Calculated properties

Compound & Space group & Case & Functional & Remark & Result & measured \\
\hline
(110) CuIrSiS4 surface & Imma, No. 74 & top layer half a plane of Cu, then 2 S & r²SCAN & - & occupied surface-state level above the bulk VBM 0.26 eV; scalar surface stress ½ Tr f (positive if tensile) 0.3 N/m & - \\
Ti5CN4 & R-3m, No. 166 & - & r²SCAN & - & color coordinate L* 64; color coordinate a* 23; CIELAB b* (+ yellow, − blue) 12; CIELAB chroma C* 26 & - \\
CaTi(PO4)2 & C2/c, No. 15 & - & r²SCAN & - & frequency of the highest polar LO mode 1208 cm-1 & - \\
Rh2MnGe & P4/mmm, No. 123 & - & r²SCAN & - & real part of the dielectric function at 633 nm 4.2; dielectric loss factor ε″ at 633 nm wavelength 17 & - \\
Na3BiO(OH)4·2H2O & P-1, No. 2 & - & r2SCAN+rVV10 & - & B/G 2.18; speed of sound (longitudinal) 3.88 km s⁻¹; shear wave velocity 2.07 km s⁻¹; Debye velocity 2.31 km s⁻¹; Debye temperature 325 K; κ_L,min 1.0 W/m·K & - \\
Pm-3m LaAlO3(110) on Pbcn Rh2O3(010) & - & - & r2SCAN+rVV10 & - & separation work 3.20 J/m²; shortest film–substrate distance 1.96 Å; interface dipole (ID) -1.19 eV & - \\
GdCu6 & Pnma, No. 62 & 155Gd Mössbauer spectrum & r²SCAN & - & Gd isomer shift relative to the SmPd3 source 0.32 mm/s; eQV_zz(Gd) 1.41 mm/s; electric field gradient V_zz at Gd 3.20 ×10²¹ V/m²; η_Q(Gd) 0.15 & - \\
Y(OH)Se & P21/m, No. 11 & - & r²SCAN & - & electric field gradient V_zz at Y 4.78 ×10²¹ V/m²; η_Q(Y) 0.21; electric field gradient V_zz at O 11.0 ×10²¹ V/m²; η_Q(O) 0.03; modulus of the oxygen nuclear quadrupole coupling e²Qq/h 6.79 MHz; maximum oxygen nuclear quadrupole resonance (NQR) frequency 2.04 MHz & - \\
Ag2CdSiTeS3 & Cm, No. 8 & - & HSE06 + SOC & - & S_undoped(900 K) -509 μV K⁻¹ & - \\
CuFeSc2O5 & P63/mmc, No. 194 & - & r2SCAN+U & - & maximum on-site magnetic moment 3.79 μ_B; saturation magnetisation μ_0M_s 0.00 T; lowest energy among non-FM spin configurations, referenced to FM -233 meV per magnetic atom & - \\
Sc6SnSe3S2 & C2/m, No. 12 & - & r²SCAN & - & unscreened plasma frequency 2.60 eV; square root of the mean-square Fermi velocity 3.61 ×10⁵ m/s; figure of merit ρ_0λ 28.3 ×10⁻¹⁶ Ω m²; minimum plasma frequency 1.95 eV; largest principal value of ω_p 3.45 eV; resistivity scaling figure of merit ρλ for the best axis 16.9 ×10⁻¹⁶ Ω m² & - \\
TlICl2 & P63/mmc, No. 194 & - & r2SCAN+rVV10 & - & I–Cl nearest-neighbor distance 2.57 Å; Tl–Cl nearest-neighbor distance 3.18 Å & - \\
Ba4PbS5 & I4 & - & r2SCAN+rVV10 shifted to the HSE06 gap & - & real part of the refractive index at 589 nm with the electric field perpendicular to c 2.40; refractive index n in the crystallographic c direction at λ = 589 nm 2.43 & - \\
melt-quenched amorphous La2O3–TiO2–ZrO2 (23.5 mol% La2O3, 40.7 mol% TiO2, 35.8 mol% ZrO2) & - & - & r2SCAN+rVV10 & a learned potential made the glass & volumetric mass density 5.32 g/cm3 & - \\
AgScSnS3 & Cmcm, No. 63 & - & HSE & - & calculated band gap E_g 1.62 eV & - \\
K6Co2O7 & P21/c, No. 14 & - & r²SCAN & - & Curie-Weiss temperature θ_CW -585 K & - \\
(101) SrCo2N2 surface & I4/mcm, No. 140 & thickness t = 12.1 Å & r²SCAN & - & E_surf 1.26 J/m² & - \\
W2MoSe2S4 & P-6m2, No. 187 & substitutional N on the S site (N_S), Wyck. 2h, x/a = 1/3, y/b = 2/3, z/c = 0.41, growth limit with the lowest defect E_f & r2SCAN+rVV10 with HSE06 band edges & - & defect formation energy at the valence band maximum (q = 0) 1.52 eV; defect formation energy at the valence band maximum (q = -1) 1.86 eV & - \\
Pb3Zn2O8 & C2/m & - & r²SCAN & - & magnetic moment 0.00 μB/atom & - \\
Hf3GeO8 & I-42m, No. 121 & - & r²SCAN & - & specific isochoric heat capacity c_v at T = 298 K 0.299 J g⁻¹ K⁻¹ & - \\
carbon (C) & C2/m, No. 12 & -0.5% uniaxial strain parallel to [100] & LDA & - & calculated band gap E_g 3.50 eV & unstrained C (diamond): band gap 5.47 eV (near room temperature) \\
B11 TiAg & P4/nmm & - & r²SCAN & - & maximum phonon energy 38 meV & - \\
CaCuPuS3 & Cmcm, No. 63 & - & r²SCAN & - & magnetic moment 0.83 μB/atom & - \\
Bi2SSe2 & C2/m, No. 12 & - & GW (G0W0 from r2SCAN) & - & calculated smallest direct gap 1.076 eV & - \\